First-principles data

DFT-r2SCAN gives Rh13Ir3 (Amm2) an average volume per atom of 13.8 Å³ per atom.